DFT results

Q: What does r2SCAN+rVV10 give for cubic scandium oxide (100) covered by cubic sodium fluoride (100), fit 2?
A: The work of separation is 0.927 J/m², the shortest distance across is 2.06 Å and the interface dipole is -0.959 eV.

Task: estimate the r2SCAN+rVV10 result for rhombohedral LaCuO2(01-12) covered by tetragonal Nb3B2(100) (remark: this method failed a lab check: work of separation).
Answer: work of separation 2.22 J/m²

Task: estimate the r2SCAN+rVV10 result for orthorhombic titanium digermanide (111) covered by hexagonal Ti2AlC(0001).
Answer: work of separation 3.73 J/m², shortest distance across 2.45 Å and contact potential 0.357 eV

Task: estimate the r2SCAN+rVV10 result for tetragonal calcium hydride iodide (001) covered by monoclinic neodymium disulfide (100).
Answer: work of separation 0.46 J/m², shortest distance across 3.51 Å and interface dipole 0.66 eV

Q: What does r2SCAN+rVV10 give for anti-Ruddlesden-Popper Ca4P2O(001) covered by cubic scandium oxide (100)?
A: The work of separation is 1.73 J/m², the shortest distance across is 2.20 Å and the interface dipole is -1.13 eV.

Task: estimate the r2SCAN+rVV10 result for rhombohedral LaSb5O12(10-14) covered by fcc copper(110) (remark: this method failed a lab check: work of separation).
Answer: work of separation 1.25 J/m²

Task: estimate the r2SCAN+rVV10 result for cubic cesium tellurium chloride (111) covered by hexagonal manganese telluride (11-20).
Answer: work of separation 0.205 J/m², shortest distance across 2.42 Å and interface dipole 0.461 eV

Q: What does r2SCAN+rVV10 give for tetragonal Cu2HgSiTe4(110) covered by cubic barium fluoride (110)?
A: The work of separation is 0.460 J/m², the shortest distance across is 1.99 Å and the interface dipole is -1.56 eV.

Task: estimate the r2SCAN+rVV10 result for bilayer MnSe2 (remark: this method failed a lab check: work of separation).
Answer: work of separation 0.304 J/m²

Q: What does r2SCAN+rVV10 give for R-3 MgPdF6(0001) on R-3 NiTiO3(0001)?
A: The work of separation is 1.51 J/m², the shortest distance across is 2.04 Å and the interface dipole is 3.83 eV.

Task: estimate the r2SCAN+rVV10 result for cubic rubidium iodide (110) covered by hexagonal scandium diboride (10-11) (remark: this method failed a lab check: work of separation).
Answer: work of separation 0.40 J/m²

Q: What does r2SCAN+rVV10 give for tetragonal nickel fluoride (110) covered by tetragonal magnesium fluoride (110)?
A: The work of separation is 1.80 J/m², the shortest distance across is 1.96 Å and the interface dipole is -0.139 eV.